r2SCAN run on cubic H₈Li₆Pd (No. 225) finished: magnetic moment = 0.00 μ_B/atom
PBEsol run on cubic CoIr₃Mn₄Rh₄Si₄ (No. 215) finished: magnetic moment = 1.21 μ_B/atom
r2SCAN+rVV10 run on monoclinic KNiNpSe₃ (No. 11) finished: magnetic moment = 0.00 μ_B/atom
r2SCAN run on tetragonal FeHf₄Zn (No. 124) finished: magnetic moment = 0.00 μ_B/atom
r2SCAN run on monoclinic Co₂Ni₃Rh (No. 12) finished: magnetic moment = 1.17 μ_B/atom
HSE06 run on Cd3MnSe4 (R3m) (remark: not the ground state) finished: magnetic moment = 0.62 μ_B/atom
r2SCAN run on cubic AuMnZn₂ (No. 225) finished: magnetic moment = 1.02 μ_B/atom
r2SCAN+rVV10 run on In3Se2 (R-3m) finished: magnetic moment = 0.00 μ_B/atom